Computed values

With DFT (r2SCAN), we obtain for 4H hexagonal Ag a unit cell volume (4 atoms) of 69.35 Å³.
With DFT (r2SCAN), we obtain for rhombohedral PdYGe2 (space group No. 166) a unit cell volume (hexagonal axes) of 230.9 Å³, a number of atoms in the cell of 12 and a volume per atom of 19.24 Å³.
With DFT-PBE, we obtain for orthorhombic Al3TiLa2O9 (space group No. 65) a unit cell volume of 317.2 Å³ and a number of formula units Z of 2.
Calculations on monoclinic WBiBaKO6 (space group No. 11) with DFT (r2SCAN) yield a unit cell volume of 316.2 Å³, a number of atoms in the cell of 20 and a volume per atom of 15.81 Å³.
With MACE-MPA-0 (machine-learned potential), we obtain for rhombohedral FeNb3Zr2 (space group No. 166) (remark: doubtful: it relaxed to a cell whose proportions differ from the given one's by over 8%) a unit cell volume (hexagonal axes, Z = 3) of 338.3 Å³.
With DFT (r2SCAN), we obtain for Ta6Cu3Pd (space group Amm2) a unit cell volume of 318.1 Å³, a number of formula units Z of 2 and a volume per atom of 15.90 Å³.
With SevenNet-0 (machine-learned potential), we obtain for monoclinic Hg2Mg2S3Se (space group No. 12) a unit cell volume of 336.6 Å³, a number of formula units Z of 2 and a volume per atom of 21.04 Å³.
Calculations on hexagonal Al3Co (space group No. 187) with MEAM (force field) yield a unit cell volume (Z = 1) of 59.34 Å³.
With DFT-PBEsol, we obtain for cubic V (space group No. 229) a unit cell volume (2 atoms) of 25.92 Å³.
Calculations on TiMn2S6 (space group C2/m) with r2SCAN+rVV10 yield a unit cell volume of 341.0 Å³ and a number of atoms in the cell of 18.
With hybrid DFT (HSE06), we obtain for tetragonal Sn3PdSr (space group No. 107) a unit cell volume of 262.3 Å³ and a number of atoms in the cell of 10.
Calculations on Cd2MgS3 (space group I-4m2) with DFT-PBE yield a unit cell volume of 298.7 Å³ and a number of formula units Z of 2.
With DFT-PBEsol, we obtain for tetragonal Co7Mn3 (space group No. 123) (remark: not the ground state; doubtful) a unit cell volume of 101.9 Å³ and a number of atoms in the cell of 10.
With DFT (r2SCAN), we obtain for tetragonal Ta6GeBi (space group No. 123) a unit cell volume (8 atoms) of 147.0 Å³ and a volume per atom of 18.38 Å³.
Calculations on hexagonal RuReP (space group No. 189) with DFT (r2SCAN) yield a unit cell volume of 119.2 Å³ and a number of atoms in the cell of 9.
Calculations on rhombohedral Ga3InO6 (space group No. 155) with DFT-PBEsol yield a unit cell volume (hexagonal axes, 60 atoms) of 630.1 Å³ and a volume per atom of 10.50 Å³.